Calculated properties

According to HSE06, a substitutional Te impurity at the Se site (site 1 of 2) in Pb8S5Se3 (P-1) (site fraction 1/6) has a theoretical widest gap near the Fermi level of 0.803 eV and a theoretical gap between filled and empty levels of 0.803 eV. According to LDA, Sm2ZnAl intermetallic (Cmmm) has a net magnetic moment of 2.97 μB/atom. At the r2SCAN level, Ag2Zn3Al7 intermetallic (P2/m) shows an elastic constant (C46) of 5.6 GPa. According to r2SCAN, barium cadmium fluoride (BaCd2F7) (I4/mmm) has a states at the Fermi level per eV per atom of its element (Ba 5d) of 0.006, a states at the Fermi level per eV per atom of its element (Cd 4d) of 0.31 and a states at the Fermi level per eV per atom of its element (F 2p) of 1.11. At the HSE06 + spin-orbit coupling level, free carriers (electrons) in strontium zinc nitride (SrZn2N2) (P-3m1) shows a highest power factor over relaxation time (300 K) of 1.6 ×10¹⁰ W/(m K² s), a highest power factor over relaxation time (600 K) of 4.4 ×10¹⁰ W/(m K² s) and a highest power factor over relaxation time (900 K) of 7.9 ×10¹⁰ W/(m K² s). At the HSE06 + spin-orbit coupling level, free carriers (electrons) in palladium platinum sulfide (Pd3PtS4) (P42/m) shows a highest power factor over relaxation time (with a coefficient of at least 100 microvolt per K, 300 K) of 3.6 ×10¹⁰ W/(m K² s) and a highest power factor over relaxation time (with a coefficient of at least 100 microvolt per K, 600 K) of 18 ×10¹⁰ W/(m K² s). According to HSE06 + spin-orbit coupling, free carriers (electrons) in rubidium tetrachlorogallate (Pnma) has a highest power factor over relaxation time (with a coefficient of at least 100 microvolt per K, 300 K) of 3.0 ×10¹⁰ W/(m K² s) and a highest power factor over relaxation time (with a coefficient of at least 100 microvolt per K, 600 K) of 8.2 ×10¹⁰ W/(m K² s). According to PBEsol+DMFT at 600 K with a fixed double counting, Cr23C6-type Fe23B6 (Fm-3m) has a magnetic ions' share of the states at the poorer edge of the gap by DMFT, taken as 0 if there is no gap or a wide band sets it of 0.00 % and a mean lasting moment of the Fe atoms by DMFT of 1.28 μB. At the r2SCAN + spin-orbit coupling level, hole transport in titanium tin oxide (TiSnO4) (I41md) shows a Seebeck coefficient at 900 K (doping 1e+18 per cm³) of 712 μV/K, a Seebeck coefficient at 900 K (doping 1e+19 per cm³) of 514 μV/K, a Seebeck coefficient at 900 K (doping 1e+20 per cm³) of 318 μV/K and a Seebeck coefficient at 900 K (doping 1e+21 per cm³) of 141 μV/K. At the r2SCAN+rVV10 level, Sr2UNpS6 (P21/c) shows a formation energy of -2.08 eV/atom. At the HSE06 level, cesium yttrium tin sulfide (CsYSn4S10) (Cm) shows a theoretical band gap of 2.57 eV. According to r2SCAN, MgZn3Al12 (P4/mmm) (remark: metallic, and in good metals electrons carry most of the heat) has a bulk over shear modulus of 2.62, a longitudinal sound speed of 6.05 km/s, a transverse sound speed of 3.04 km/s, a mean sound speed of 3.41 km/s, a Debye temperature of 402 K and a minimum lattice thermal conductivity of 1.1 W/(m K). At the SOGGA level, a (100)-cut slab of Nb4SiBi2 (roughly 10 angstroms thick, using the ordered phase's crystallographic axes) shows a density of states within about 0.2 eV of the Fermi level of 0.752 states/eV per atom. At the r2SCAN level, AgSnO(AsO4) (C2/c) shows a gap slope with pressure of 22.9 meV/GPa, a theoretical gap slope with log volume of -2.18 eV and a hydrostatic bulk modulus of 95.3 GPa. At the r2SCAN level, yttrium tantalum manganese silicide (Y2TaMnSi2) (P-4m2) shows a plasma frequency of 2.25 eV, a rms Fermi velocity of 2.96 ×10⁵ m/s, a resistivity times mean free path of 30.7 ×10⁻¹⁶ Ω m², a lowest plasma frequency of 2.13 eV, a highest plasma frequency of 2.31 eV and a resistivity times mean free path along best axis of 29.4 ×10⁻¹⁶ Ω m². According to r2SCAN+U, KCo(SO4)2 (C2/m) has a mean Bader basin volume (K) of 20.0 Å³, a mean Bader basin volume (Co) of 7.5 Å³, a mean Bader basin volume (S) of 3.5 Å³ and a mean Bader basin volume (O) of 15.3 Å³. According to r2SCAN, silicon clathrate IV (300 K) has a frequency below which heat is carried in 100 nm grains (50%) of 114 cm-1 and a frequency below which heat is carried in 100 nm grains (90%) of 225 cm-1. At the r2SCAN level, yttrium niobate (P2/c) (under 5 GPa pressure) shows a static dielectric constant of 16.0. At the HSE06 level, tin germanide (SnGe) (Pmma) shows a density of states within about 0.2 eV of the Fermi level of 0.034 states/eV per atom. According to r2SCAN+U, potassium cerium vanadium oxide (K4Ce3VO8) (R-3m) has a site moments (Ce) of 0.65 μB and a site moments (V) of 2.35 μB. According to r2SCAN+rVV10 and r2SCAN, mercury cadmium telluride (HgCdTe2) (Cm) (remark: signs depend on the cell's orientation) has a piezoelectric stress coefficient (e31) of 0.07 C/m², a piezoelectric stress coefficient (e32) of -0.08 C/m², a piezoelectric stress coefficient (e33) of -0.08 C/m² and a piezoelectric stress coefficient (e35) of 0.00 C/m². According to r2SCAN+rVV10, CeTh3Bi4 (Cmmm) has a mean Bader charge (Ce) of 1.44 e, a mean Bader charge (Th) of 1.67 e and a mean Bader charge (Bi) of -1.61 e. At the r2SCAN level, Sr2RhZn3Sn4 intermetallic (P-4m2) shows a nearest neighbours (Zn–Sn) of 2.65 Å, a nearest neighbours (Rh–Sn) of 2.68 Å and a nearest neighbours (Sr–Rh) of 3.52 Å. According to PET-OMat-S (machine-learned potential), scandium zirconium bismuth antimonide (Sc2Zr2BiSb) (I4mm) has a lowest optical phonon at the zone centre (negative if imaginary) of 71.60 cm⁻¹.